DFT results

r2SCAN meta-GGA predicts that tetragonal HfP₂S₆ (P4₂/m, no. 84) has a S_vib at 50 K of 28.8 J/(mol K), a S_vib at 100 K of 81.0 J/(mol K), a S_vib at 200 K of 173.7 J/(mol K), a S_vib at 298 K of 244.8 J/(mol K), a S_vib at 600 K of 387.0 J/(mol K) and a S_vib at 1000 K of 497.7 J/(mol K). r2SCAN+rVV10 gives orthorhombic Ba₂CuS₃ (Immm, no. 71) an energy above the ground-state hull of 49 meV/atom, a cohesive energy per atom of 4.66 eV/atom, an electronic density of states at the Fermi level N(EF) of 0.11 per eV per atom, a γ_band of 1.56 mJ/(mol K²) and a D_calc of 4.54 g/cm³. r2SCAN meta-GGA gives hexagonal Zr₄AlC₂S (P6̄m2, no. 187) an energy above the ground-state hull of 22 meV/atom, a cohesive energy per atom of 6.72 eV/atom, an electronic density of states at the Fermi level N(EF) of 0.23 per eV per atom, a γ_band of 4.24 mJ/(mol K²) and a D_calc of 5.65 g/cm³. r2SCAN meta-GGA predicts that Fe₇₃Cr₁₆B₁₁ metallic glass (remark: a learned potential made the glass) has a S_vib(300 K) of 3.34 k_B per atom and a ZPE of 42.0 meV/atom. r2SCAN meta-GGA predicts that cubic CaPd₄Ag (F4̄3m, no. 216) has an energy above the ground-state hull of 16 meV/atom, a cohesive energy per atom of 3.95 eV/atom, an electronic density of states at the Fermi level N(EF) of 0.59 per eV per atom, a γ_band of 8.40 mJ/(mol K²) and a D_calc of 9.01 g/cm³. PET-OMAD-S (machine-learned potential) predicts that monoclinic Ba₂CaSiO (C2/m, no. 12) has a coefficient of linear expansion at 300 K averaged over the three principal axes of 26.35 ppm/°C, a heat-capacity-weighted average of the mode Grüneisen parameters at 300 K of 2.329, a constant-pressure heat capacity at 300 K of 124.40 J/(mol K) and an entropy S at T = 298.15 K of 186.25 J/(mol K). r2SCAN meta-GGA gives orthorhombic CuAu₈Si₂ (Immm, no. 71) an energy above the ground-state hull of 109 meV/atom, a cohesive energy per atom of 3.61 eV/atom, an electronic density of states at the Fermi level N(EF) of 0.30 per eV per atom, a γ_band of 7.7 mJ/(mol K²), a D_calc of 14.65 g/cm³ and a formation energy per atom including spin-orbit coupling of 0.073 eV/atom. r2SCAN meta-GGA gives Sr2Ni3GaGe4 (P-4m2) an energy above the ground-state hull of 47 meV/atom, a cohesive energy per atom of 4.07 eV/atom, an electronic density of states at the Fermi level N(EF) of 0.42 per eV per atom, a γ_band of 9.9 mJ/(mol K²) and a D_calc of 6.62 g/cm³. r2SCAN meta-GGA predicts that Ba2CaPdO6 (Fm-3m) has an energy above the ground-state hull of 91 meV/atom, a cohesive energy per atom of 4.74 eV/atom, an electronic density of states at the Fermi level N(EF) of 0.74 per eV per atom, a γ_band of 17.5 mJ/(mol K²) and a D_calc of 5.87 g/cm³. r2SCAN meta-GGA predicts that tetragonal La₂AuZn₃Al₄ (P4̄m2, no. 115) has an energy above the ground-state hull of 32 meV/atom, a cohesive energy per atom of 3.57 eV/atom, an electronic density of states at the Fermi level N(EF) of 0.33 per eV per atom, a γ_band of 7.8 mJ/(mol K²), a D_calc of 6.43 g/cm³ and a formation energy per atom including spin-orbit coupling of -0.570 eV/atom. r2SCAN meta-GGA gives orthorhombic V₂RhPt₃ (Pmm2, no. 25) an energy above the ground-state hull of 34 meV/atom, a cohesive energy per atom of 5.85 eV/atom, an electronic density of states at the Fermi level N(EF) of 0.68 per eV per atom, a γ_band of 9.66 mJ/(mol K²), a D_calc of 15.33 g/cm³ and a formation energy per atom including spin-orbit coupling of -0.536 eV/atom. r2SCAN meta-GGA predicts that hexagonal LiCaGa₄ (P6̄m2, no. 187) has an energy above the ground-state hull of 2 meV/atom, a cohesive energy per atom of 2.96 eV/atom, an electronic density of states at the Fermi level N(EF) of 0.37 per eV per atom, a γ_band of 5.22 mJ/(mol K²) and a D_calc of 4.74 g/cm³.